Simulation summary

crystal, symmetry, method, remark, result
lithium chromium fluoride (Li3CrF6), P21/c, r2SCAN+U, -, volume of the conventional unit cell 192.4 Å³; number of atoms in the cell 20
niobium nickel silicide (Nb2NiSi2), C2/m, DFT (r2SCAN), -, volume of the conventional unit cell 283.6 Å³; number of formula units Z 4
rubidium vanadium bromide (Rb3V2Br9), P63/mmc, r2SCAN+U+rVV10, -, volume of the conventional unit cell 863.0 Å³; number of formula units Z 2
intermetallic LaZrPd6, P4/mmm, DFT (r2SCAN), -, volume of the conventional unit cell 137.9 Å³; number of atoms in the cell 8
Cu2RhI6, R-3, r2SCAN+D3(BJ), -, volume of the conventional unit cell (hexagonal axes) 793.7 Å³; number of formula units Z 3
HfTeSe, C2/m, rVV10, -, volume of the conventional unit cell (12 atoms) 346.0 Å³
Ge2WO7, P21/c, r2SCAN+rVV10, -, volume of the conventional unit cell (40 atoms) 398.4 Å³; volume per atom 9.960 Å³
BaZnSi, I41md, DFT (PBE), -, volume of the conventional unit cell 321.4 Å³; number of formula units Z 4
Ca4AsP11, P1, DFT (PBEsol), -, volume of the conventional unit cell 337.1 Å³; number of formula units Z 1
lutetium copper oxide (LuCuO2), R-3m, hybrid DFT (HSE06), -, "volume of the conventional unit cell (hexagonal axes, Z = 3) 176.1 Å³"
Y3Ge3Si2, P-62m, DFT (r2SCAN), -, volume of the conventional unit cell 166.8 Å³; number of formula units Z 1; volume per atom 20.85 Å³
Ca2PbSnO6, P4/mmm, MACE-MPA-0 (machine-learned potential), -, volume of the conventional unit cell (Z = 1) 143.9 Å³; volume per atom 14.39 Å³
ordered Ge0.25Sn0.125Si0.625, R3m, DFT (PBEsol), -, "volume of the conventional unit cell (hexagonal axes, 24 atoms) 534.7 Å³"
TiMo(PO4)3, Cc, DFT (r2SCAN), -, volume of the conventional unit cell 929.6 Å³; number of atoms in the cell 68; volume per atom 13.67 Å³
cubic CsCdCl3, -, PBEsol+D3, -, volume of the conventional unit cell (5 atoms) 138.9 Å³
intermetallic Y2Ni2Ga, Immm, DFT (PBEsol), -, volume of the conventional unit cell 178.6 Å³; number of formula units Z 2; volume per atom 17.86 Å³
ordered Hf0.5Zr0.5O2, P-1, DFT (r2SCAN), -, volume of the conventional unit cell 140.0 Å³; number of atoms in the cell 12; volume per atom 11.67 Å³
Zr2CN, P63/mmc, DFT (r2SCAN), -, volume of the conventional unit cell 103.3 Å³; number of atoms in the cell 8
Ag2HgF4, Imma, DFT (r2SCAN), -, volume of the conventional unit cell 465.1 Å³; number of atoms in the cell 28; volume per atom 16.61 Å³
Bi23WTe24Se24, P1, r2SCAN+rVV10, -, volume of the conventional unit cell (72 atoms) 2273 Å³
Eu2CuS3, Cmcm, DFT (PBE), -, volume of the conventional unit cell 531.1 Å³; number of atoms in the cell 24
Co3Cu5, R-3m, DFT (r2SCAN), -, "volume of the conventional unit cell (hexagonal axes, 24 atoms) 268.3 Å³"
Ga3AlP2Sb2, R3m, r2SCAN+SOC, -, "volume of the conventional unit cell (hexagonal axes, 24 atoms) 589.4 Å³; volume per atom 24.56 Å³"
sodium niobium oxide (NaNb3O8), Ibam, DFT (r2SCAN), -, volume of the conventional unit cell (Z = 4) 535.2 Å³; volume per atom 11.15 Å³
RbGeH3, Cm, r2SCAN+rVV10, -, volume of the conventional unit cell 196.2 Å³; number of formula units Z 2
HfZrN2F2, P-4m2, revPBE, -, volume of the conventional unit cell 71.15 Å³; number of formula units Z 1
magnesium vanadium oxide (Mg3V2O8), Cmce, DFT (r2SCAN), -, volume of the conventional unit cell 572.0 Å³; number of formula units Z 4
CsTaCl6, C2/m, DFT (r2SCAN), -, volume of the conventional unit cell (Z = 2) 531.5 Å³; volume per atom 33.22 Å³
potassium yttrium sulfide (KYS2), P-3m1, DFT (PBEsol), -, volume of the conventional unit cell 101.8 Å³; number of atoms in the cell 4; volume per atom 25.45 Å³
cesium magnesium molybdenum phosphide (Cs4Mg2MoP4), P-42m, DFT (r2SCAN), -, volume of the conventional unit cell (Z = 1) 352.1 Å³
YInSb2S8, C2/m, SevenNet-l3i5+D3(BJ) (machine-learned potential), doubtful: it relaxed to a cell whose proportions differ from the given one's by over 8%, volume of the conventional unit cell (24 atoms) 528.0 Å³; volume per atom 22.00 Å³
niobium iron nitride (Nb3FeN), Cmcm, DFT (r2SCAN), -, volume of the conventional unit cell 280.4 Å³; number of atoms in the cell 20; volume per atom 14.02 Å³